{"compound": "La2MnIr2", "space_group": "Immm, orthorhombic", "method": "DFT (r2SCAN)", "principal EFG component Vzz at the La site [×10²¹ V/m²]": 8.48, "La quadrupolar coupling constant CQ (absolute value) [MHz]": 42.2, "highest NQR transition frequency for La [MHz]": 9.02, "principal EFG component Vzz at the Mn site [×10²¹ V/m²]": 9.05, "electric field gradient asymmetry η at the manganese nucleus": 0.66}
{"compound": "TiW2AlC2", "space_group": "P63/mmc", "system": "+3% biaxial strain in the (0001) plane", "method": "DFT (r2SCAN)", "lattice parameter a [Å]": 3.071, "c-axis length [Å]": 18.44, "density ρ [g/cm3]": 10.29, "mean nearest-neighbor separation [Å]": 2.252, "minimum distance from Ti to its nearest neighbors [Å]": 2.184, "maximum first-shell bond length around titanium [Å]": 2.184}
{"compound": "KLiIn2Br8", "space_group": "I-4m2", "method": "r²SCAN+rVV10", "nearest-neighbour In–Br distance [Å]": 2.51, "nearest-neighbour Li–Br distance [Å]": 3.08, "nearest-neighbour K–Br distance [Å]": 3.18}
{"compound": "Ba2ScO3F", "space_group": "I4mm, tetragonal", "system": "N_O center, site 2a at 0 0 0.48", "method": "DD-RSH-CAM", "(+/0) thermodynamic transition level above the valence band edge [eV]": 2.54, "(+/0) thermodynamic transition level below the conduction band edge [eV]": 3.96, "(0/−) thermodynamic transition level above the valence band edge [eV]": 3.64, "(0/−) thermodynamic transition level below the conduction band edge [eV]": 2.86}
{"compound": "MgAl2GeSe2", "space_group": "I-4m2, tetragonal", "method": "hybrid DFT (HSE06)", "computed minimum direct band gap [eV]": 1.56, "computed Eg (with SOC) [eV]": 1.45}
{"compound": "MoTeS/PdSe2 heterobilayer", "method": "r²SCAN+rVV10", "interlayer adhesion energy [meV/Å²]": 16.3, "interlayer spacing [Å]": 3.21, "dipole-induced potential step at the interface [eV]": 0.101}
{"compound": "cubic RuAl (100)/cubic CdTe (100)", "method": "r²SCAN+rVV10", "shortest interfacial contact distance [Å]": 2.54, "interfacial dipole shift [eV]": 0.53}
{"compound": "La3AgAl3Sn2", "space_group": "P-62m, hexagonal", "method": "DFT (r2SCAN)", "reflectance at a wavelength of 450 nm [%]": 55, "reflectance at a wavelength of 550 nm [%]": 56, "reflectance at a wavelength of 633 nm [%]": 58, "reflectance at a wavelength of 650 nm [%]": 57}
{"compound": "W2Ta", "space_group": "Cmcm, orthorhombic", "method": "hybrid DFT (HSE06)", "minimum optical phonon frequency ω_min at the Γ point (imaginary modes negative) [cm^-1]": 125.1}
{"compound": "CaPdZn11", "space_group": "C2/m, monoclinic", "method": "DFT (r2SCAN)", "Fermi-level density of states [per eV per atom]": 0.32}
{"compound": "ZnIn2SnAs4", "space_group": "I-42m, tetragonal", "method": "r²SCAN+SOC", "remark": "The undoped crystal's own electrons and holes change the coefficient by 10 μV/K or more up to 10¹⁸ per cm³ at 300 K, up to 10¹⁹ at 600 K and up to 10¹⁹ at 900 K, and the second set's often at heavier doping and lower temperature too. Those values, of which some even have their sign reversed, hang on the gap, and on giving electrons and holes the same relaxation time. r2SCAN usually makes a gap too narrow. HSE06 gives these bands a gap of 0.49 eV", "undoped Seebeck coefficient at room temperature in the density-of-states scattering model [μV K⁻¹]": -178, "undoped Seebeck coefficient at 600 K in the density-of-states scattering model [μV K⁻¹]": -79, "undoped Seebeck coefficient at 900 K in the density-of-states scattering model [μV K⁻¹]": -55}
{"compound": "TiCrC", "space_group": "R3m, rhombohedral", "method": "SevenNet-l3i5 (machine-learned potential)", "G_VRH [GPa]": 52.09, "Young's modulus (Voigt–Reuss–Hill average) [GPa]": 140.3, "elastic tensor component C11 [GPa]": 244.3, "elastic tensor component C12 [GPa]": 123.7, "elastic tensor component C13 [GPa]": 105.3, "elastic tensor component C33 [GPa]": 220.8}
{"compound": "fergusonite LaNbO4", "space_group": "C2/c", "method": "DFT (r2SCAN)", "bulk modulus B [GPa]": 103, "experimental value": "bulk modulus = 111 GPa"}
{"compound": "Sr2As6O11", "space_group": "P1", "method": "r²SCAN shifted to the HSE06 gap", "refractive index at 589 nm at 4° to the c axis": 1.90, "refractive index at 589 nm for light polarized at 46° to a": 1.99, "index of refraction at 589 nm along a principal axis tilted 42° from b": 2.01}
{"compound": "Pr(SO4)(OH)", "space_group": "P2_1/c, monoclinic", "system": "at 300 K", "method": "DFT (r2SCAN)", "phonon thermal conductivity [W/mK]": 2.3, "isotopically pure lattice thermal conductivity [W/mK]": 2.3, "polycrystalline lattice thermal conductivity (100 nm grain size) [W/mK]": 1.9, "lattice thermal diffusivity [mm²/s]": 1.0, "constant-volume heat capacity [MJ/(m³ K)]": 2.23}
{"compound": "YCo2NiB", "space_group": "P4/mmm", "method": "PET-OMat-S (machine-learned potential)", "minimum optical phonon frequency ω_min at the Γ point (imaginary modes negative) [cm^-1]": 73.81}